formula & space group & system & functional & remark & result \\
\hline
K3AuBr2 & I4/mmm & - & r2SCAN+rVV10 & - & computed smallest direct gap 3.34 eV; computed band gap in the presence of spin-orbit coupling 3.22 eV \\
Ti$_{6}$PdSn & P$\bar{3}$, No. 147 & - & PET-OMat-S (machine-learned potential) & - & shear modulus (VRH average) 52.99 GPa; polycrystalline Young's modulus (Hill) 138.7 GPa; highest Γ-point phonon frequency of the simulation cell 312.0 cm^-1; energy difference ΔE with respect to the Pm$\bar{3}$ ordered configuration -6.445 meV/atom; Voigt-Reuss-Hill Poisson ratio ν$_{VRH}$ 0.309; longitudinal wave velocity of the polycrystalline aggregate 5.550 km/s \\
CrTiO$_{3}$ & P1, No. 1 & - & r2SCAN+U and HSE06 & - & largest longitudinal piezoelectric stress constant 0.90 C m⁻²; longitudinal piezoelectric d constant maximised over direction 3.9 pC/N; highest piezoelectric d constant for shear deformation 6.8 pC/N; hydrostatic charge coefficient d$_{h}$ (absolute value) 1.9 pC/N; longitudinal piezoelectric g constant maximised over direction 29.3 mV m/N; highest electromechanical coupling constant K² (thickness mode) 2.0 % \\
K2NdP5O15 & Cc & - & r2SCAN meta-GGA & - & elastic stiffness constant C$_{44}$ 25.6 GPa; elastic stiffness constant C$_{55}$ 32.7 GPa; elastic stiffness constant C$_{66}$ 31.8 GPa; elastic stiffness constant C$_{15}$ -2.0 GPa; elastic stiffness constant C$_{25}$ -0.9 GPa; elastic stiffness constant C$_{35}$ 5.0 GPa \\
TaZrW$_{2}$C$_{3}$ & R3m, No. 160 & - & PET-OMat-S (machine-learned potential) & - & elastic stiffness c44 56.87 GPa; Voigt-Reuss-Hill Poisson ratio ν$_{VRH}$ 0.353; longitudinal wave velocity of the polycrystalline aggregate 5.335 km/s; v$_{t}$ (polycrystal) 2.544 km/s; Θ$_{D}$ (elastic) 368.1 K \\
Zn$_{2}$SnSiN$_{4}$ & Pmn2$_{1}$, No. 31 & holes & r2SCAN + SOC & - & thermoelectric power at 900 K and a carrier density of 1e+18 cm⁻³ 751 μV/K; thermoelectric power at 900 K and a carrier density of 1e+19 cm⁻³ 553 μV/K; thermoelectric power at 900 K and a carrier density of 1e+20 cm⁻³ 356 μV/K; thermoelectric power at 900 K and a carrier density of 1e+21 cm⁻³ 167 μV/K \\
Cs$_{2}$GeF$_{2}$Cl$_{4}$ & I4/mmm, No. 139 & - & SevenNet-l3i5 (machine-learned potential) & - & lowest ω$_{opt}$(Γ) (< 0 if imaginary) -27.29 cm^-1 \\
AuPCl$_{4}$ & P2$_{1}$/c, No. 14 & - & r2SCAN+rVV10 & - & conduction-band effective mass 1.10 m₀ \\
Pd$_{2}$RhTe$_{6}$ & C2/m, No. 12 & - & r2SCAN+rVV10 & - & L* value 79; a* value 0.00; CIELAB b* -1; chroma C* 1 \\
P43212 SiO2(100) on R-3m Bi2Te2Se(0001) & - & - & r2SCAN+rVV10 with HSE06 band edges & - & barrier height for holes going from SiO$_{2}$ to Bi$_{2}$Te$_{2}$Se -3.05 eV; barrier height for electrons going from Bi$_{2}$Te$_{2}$Se to SiO$_{2}$ 4.24 eV \\
Sn$_{3}$SSe$_{2}$Te$_{3}$ & P3m1, No. 156 & - & rev-vdW-DF2 & - & mean atomic volume 28.3 A^3/atom \\
LaPdSi & I4$_{1}$md, No. 109 & - & r2SCAN meta-GGA & - & bulk modulus K 99 GPa \\
Hf$_{2}$GaN & P6$_{3}$/mmc, No. 194 & uniaxial strain ε = +1% along [1$\bar{1}$00] & DFT (PBEsol) & - & computed bandgap 0.00 eV \\
R-3m KErTe2(0001) on P-6m2 InSe(0001) & - & - & r2SCAN+rVV10 & - & work of interfacial separation 0.20 J/m^2; shortest interatomic distance across the interface 3.19 Å; interfacial dipole -1.88 eV \\
a-Fe$_{62}$W$_{5}$B$_{33}$ & - & - & r2SCAN meta-GGA & a learned potential made the glass & phonon heat capacity C$_{v}$(100 K) in the harmonic approximation 0.197 kJ/(kg K); phonon heat capacity C$_{v}$(150 K) in the harmonic approximation 0.293 kJ/(kg K); phonon heat capacity C$_{v}$(200 K) in the harmonic approximation 0.357 kJ/(kg K); phonon heat capacity C$_{v}$(250 K) in the harmonic approximation 0.400 kJ/(kg K); phonon heat capacity C$_{v}$(300 K) in the harmonic approximation 0.430 kJ/(kg K); phonon heat capacity C$_{v}$(400 K) in the harmonic approximation 0.465 kJ/(kg K) \\
Pd15Cu4Ag & P4/mmm & - & r2SCAN meta-GGA & - & L* value 85; a* value 1; CIELAB b* 2; chroma C* 2 \\